compound, symmetry, functional, tensile strain at maximum stress [%], ideal tensile strength along ⟨100⟩ [GPa]
hexagonal PaOs3B, "P-6m2, hexagonal", r2SCAN, 12, 16.5